## Sr4O(SeO3)Se2 (space group Pm), H_i, optimal growth conditions for forming the defect
r²SCAN with HSE06 band edges results
defect formation energy at the valence band maximum (q = +1): -1.25 eV
defect formation energy at the valence band maximum (q = 0): 0.93 eV
defect formation energy at the valence band maximum (q = -1): 3.11 eV

## Zr3CoGa5 (space group P-62m)
r2SCAN results
Zr 4d contribution to N(EF) in states per eV per Zr atom: 0.64
Co 3d contribution to N(EF) in states per eV per Co atom: 0.56
Ga 4s contribution to N(EF) in states per eV per Ga atom: 0.009
Ga 4p contribution to N(EF) in states per eV per Ga atom: 0.12

## Ag4SbSe5 (space group I4/m)
r2SCAN results
density of states at the Fermi level: 0.49 per eV per atom

## LaGa3Al (space group I4mm)
r2SCAN results
distance between the nearest gallium and aluminum atoms: 2.50 Å
distance between the nearest lanthanum and gallium atoms: 3.37 Å

## Ba5In2Al3Sn (space group P-6m2)
r2SCAN results
C11: 51.7 GPa
C12: 12.8 GPa
C13: 23.9 GPa
C33: 55.9 GPa
C44: 17.4 GPa

## amorphous Zn70Zr22In8 oxide
r²SCAN+rVV10 results
remark: a learned potential made the glass; this method failed its lab check; its conductivities tend to be low
Allen-Feldman thermal conductivity at 300 K: 0.850 W/(m K)
thermal diffusivity α at 300 K: 0.321 mm²/s

## WO2Cl2 (space group Pmc2_1), N_O, 2a site at x = 0, y = 0.49, z = 0.48, in equilibrium with the competing phases the host would decompose into
r²SCAN+rVV10 with HSE06 band edges results
defect formation energy at the valence band maximum (q = +1): 1.57 eV
defect formation energy at the valence band maximum (q = 0): 3.03 eV
defect formation energy at the valence band maximum (q = -1): 4.57 eV

## NdSmO2(O2) (space group Cm)
r2SCAN results
V/N: 14.2 Å^3/atom

## CuMg2GaSe4 (space group I-42m), Zn_Ga
r²SCAN with HSE06 band edges results
remark: further charges may be stable
(0/-) level relative to the valence band maximum: 0.53 eV
(0/-) level's depth below the conduction band minimum: 1.68 eV

## P-3m1 Sc2C (01-11)/F-43m ZnS (110)
r²SCAN+rVV10 results
remark: this method failed a lab check: work of separation
ideal work of separation: 1.54 J/m^2

## Nb9Pd25Ge2 (space group Cm), close pair
r2SCAN results
density of states within about 0.4 eV of the Fermi energy: 0.559 states/eV per atom
pair interaction energy E_int (negative values indicate attraction): 1.058 eV

## ordered Rb0.5K0.5RhO2 (space group P-6m2)
r2SCAN results
ΔE_hull: 4 meV/atom
atomization energy per atom: 4.21 eV atom⁻¹
calculated density: 6.29 g/cm³

## Nd3TaO7 (space group C222_1)
r2SCAN results
electron mass parallel to the c-axis: 0.84 m_0
effective electron mass in the b direction: 2.0 m_0
electron effective mass along the a axis: 3.7 m_0

## TiSiP2 (space group Pm)
HSE06 results
formation energy from the elements: -0.65 eV atom⁻¹

## crystalline VWC2 on amorphous ZrO2 with 4.5 O/nm² between them
r2SCAN results
remark: a learned potential made the glass; this method failed its lab check
Φm,eff: 4.218 eV

## HT-TiPtGe (space group Pnma)
TM results
remark: doubtful: the average over energy may be far from the value at the Fermi level itself, and can even change the other way
density of states within about 0.4 eV of the Fermi energy: 0.448 states/eV per atom

## Nb6InSi (space group Pm-3)
r2SCAN results
incompressibility: 173 GPa

## Er2Au2Sn (space group P4_2/mnm)
r2SCAN results
worst-axis ρ0λ: 40.6 ×10⁻¹⁶ Ω m²

## MgPdInSn (space group P3m1)
PBEsol results
direction-averaged resistivity scaling figure of merit (ρ0λ): 14.01 10⁻¹⁶ Ω m²
in-plane ρλ product: 12.77 10⁻¹⁶ Ω m²
bulk resistivity × MFP, c direction: 17.37 10⁻¹⁶ Ω m²
Poisson's ratio νH in the Hill approximation: 0.323
longitudinal wave speed cL in a polycrystal: 3.841 km/s
transverse sound velocity vt of the polycrystalline aggregate: 1.964 km/s

## Fe2GaO4 (space group C2/c)
r²SCAN+U shifted to the HSE06 gap results
calculated optical absorption onset relative to Eg: 0.07 eV
lowest photon energy with direct absorption coefficient α_dir ≥ 10 μm⁻¹: 1.20 eV
direct optical absorption coefficient α at λ = 589 nm: 1.8 per μm
theoretical maximum power conversion efficiency of a 0.5 μm thick solar cell from direct absorption: 29.2 %

## NdBr3 (space group Cmcm), at 300 K
r²SCAN+rVV10 results
lattice thermal conductivity κL of an individual 100 nm crystallite along the a axis: 2.3 W/(m K)
lattice thermal conductivity κL of an individual 100 nm crystallite along the b axis: 0.43 W/(m K)
lattice thermal conductivity κL of an individual 100 nm crystallite along the c axis: 2.1 W/(m K)

## LaGaTe2 (space group R-3m)
r²SCAN+rVV10 results
ratio of bulk modulus to shear modulus: 1.59
longitudinal acoustic velocity: 3.23 km/s
transverse speed of sound: 1.89 km/s
mean sound speed: 2.10 km/s
Debye temperature θD: 193 K
theoretical minimum κL: 0.37 W/(m K)

## SrAg2PbS4 (space group I-42m), +0.75% [100] uniaxial strain
PBEsol results
remark: without LO-TO splitting
top zone-centre optical mode: 315 cm⁻¹

## CaSe2 (space group C2/c)
r²SCAN+rVV10 results
C44: 32.5 GPa
C55: 11.0 GPa
C66: 32.0 GPa
C15: 1.7 GPa
C25: 6.1 GPa
C35: 1.8 GPa